First-principles data

## tetragonal AlAu4Ba2Ge3 [P-4m2, #115]
DFT (r2SCAN) results
remark: metallic, and in good metals electrons carry most of the heat
bulk over shear modulus: 2.18
longitudinal sound speed: 3.50 km/s
transverse sound speed: 1.87 km/s
mean sound speed: 2.09 km/s
Debye temperature: 220 K
minimum lattice thermal conductivity: 0.50 W/(m K)

## orthorhombic In5AuSc6 [Cmmm, #65]
DFT (r2SCAN) results
remark: metallic, and in good metals electrons carry most of the heat
bulk over shear modulus: 2.01
longitudinal sound speed: 4.40 km/s
transverse sound speed: 2.40 km/s
mean sound speed: 2.68 km/s
Debye temperature: 286 K
minimum lattice thermal conductivity: 0.66 W/(m K)

## tetragonal Pd4MgCa2P3 [P-4m2, #115]
DFT (r2SCAN) results
remark: metallic, and in good metals electrons carry most of the heat
bulk over shear modulus: 3.03
longitudinal sound speed: 5.08 km/s
transverse sound speed: 2.43 km/s
mean sound speed: 2.74 km/s
Debye temperature: 313 K
minimum lattice thermal conductivity: 0.82 W/(m K)

## baddeleyite-type TaON
DFT (r2SCAN) results
bulk over shear modulus: 2.06
longitudinal sound speed: 6.63 km/s
transverse sound speed: 3.60 km/s
mean sound speed: 4.02 km/s
Debye temperature: 543 K
minimum lattice thermal conductivity: 1.6 W/(m K)

## hexagonal ZnMg2LaP3 [P6_3/mmc, #194]
DFT (r2SCAN) results
bulk over shear modulus: 1.73
longitudinal sound speed: 5.78 km/s
transverse sound speed: 3.30 km/s
mean sound speed: 3.67 km/s
Debye temperature: 385 K
minimum lattice thermal conductivity: 0.86 W/(m K)

## GeIrS4 [C2/m]
r2SCAN+rVV10 results
remark: metallic, and in good metals electrons carry most of the heat
bulk over shear modulus: 2.56
longitudinal sound speed: 3.75 km/s
transverse sound speed: 1.90 km/s
mean sound speed: 2.13 km/s
Debye temperature: 238 K
minimum lattice thermal conductivity: 0.59 W/(m K)

## TiPdCu4 [F-43m]
DFT (r2SCAN) results
remark: metallic, and in good metals electrons carry most of the heat
bulk over shear modulus: 2.44
longitudinal sound speed: 5.47 km/s
transverse sound speed: 2.82 km/s
mean sound speed: 3.16 km/s
Debye temperature: 402 K
minimum lattice thermal conductivity: 1.1 W/(m K)

## LaCoGa2 [Cmmm]
DFT (r2SCAN) results
remark: metallic, and in good metals electrons carry most of the heat
bulk over shear modulus: 1.93
longitudinal sound speed: 4.51 km/s
transverse sound speed: 2.49 km/s
mean sound speed: 2.78 km/s
Debye temperature: 305 K
minimum lattice thermal conductivity: 0.72 W/(m K)

## rhombohedral In3Rh2Ti2 [R-3m, #166]
DFT (r2SCAN) results
remark: metallic, and in good metals electrons carry most of the heat
bulk over shear modulus: 2.91
longitudinal sound speed: 4.59 km/s
transverse sound speed: 2.23 km/s
mean sound speed: 2.50 km/s
Debye temperature: 283 K
minimum lattice thermal conductivity: 0.73 W/(m K)

## Mg2Sn9O13 [C2/m]
DFT (r2SCAN) results
remark: metallic, and in good metals electrons carry most of the heat
bulk over shear modulus: 1.42
longitudinal sound speed: 4.20 km/s
transverse sound speed: 2.54 km/s
mean sound speed: 2.80 km/s
Debye temperature: 337 K
minimum lattice thermal conductivity: 0.84 W/(m K)

## orthorhombic Ag3SbS4 [Pmn2_1, #31]
DFT (r2SCAN) results
bulk over shear modulus: 4.31
longitudinal sound speed: 3.68 km/s
transverse sound speed: 1.55 km/s
mean sound speed: 1.75 km/s
Debye temperature: 180 K
minimum lattice thermal conductivity: 0.45 W/(m K)

## hexagonal InPtPdY [P-6m2, #187]
DFT (r2SCAN) results
remark: metallic, and in good metals electrons carry most of the heat
bulk over shear modulus: 3.21
longitudinal sound speed: 4.07 km/s
transverse sound speed: 1.91 km/s
mean sound speed: 2.15 km/s
Debye temperature: 235 K
minimum lattice thermal conductivity: 0.59 W/(m K)

## monoclinic Cd5B3O9Cl [Cm, #8]
DFT (r2SCAN) results
bulk over shear modulus: 3.52
longitudinal sound speed: 5.16 km/s
transverse sound speed: 2.34 km/s
mean sound speed: 2.64 km/s
Debye temperature: 338 K
minimum lattice thermal conductivity: 1.0 W/(m K)

## orthorhombic Ru5Nb [Cmmm, #65]
DFT (r2SCAN) results
remark: metallic, and in good metals electrons carry most of the heat
bulk over shear modulus: 2.13
longitudinal sound speed: 6.41 km/s
transverse sound speed: 3.45 km/s
mean sound speed: 3.85 km/s
Debye temperature: 472 K
minimum lattice thermal conductivity: 1.3 W/(m K)

## Hf4CoRu3 [Pmmm]
DFT (r2SCAN) results
remark: metallic, and in good metals electrons carry most of the heat
bulk over shear modulus: 2.06
longitudinal sound speed: 4.85 km/s
transverse sound speed: 2.63 km/s
mean sound speed: 2.94 km/s
Debye temperature: 342 K
minimum lattice thermal conductivity: 0.86 W/(m K)

## hexagonal InPt2La [P6_3/mmc, #194]
DFT (r2SCAN) results
remark: metallic, and in good metals electrons carry most of the heat
bulk over shear modulus: 2.95
longitudinal sound speed: 3.56 km/s
transverse sound speed: 1.72 km/s
mean sound speed: 1.93 km/s
Debye temperature: 205 K
minimum lattice thermal conductivity: 0.50 W/(m K)